DFT results

* Lu4 S4 Se1 Te1 [C2/m, no. 12]: PBEsol cell volume 520.3 Å³, number of formula units Z 2
* In2SeS [P-6m2]: PET-OMAD-S+D3(BJ) (machine-learned potential) cell volume (8 atoms) 208.6 Å³, volume per atom 26.08 Å³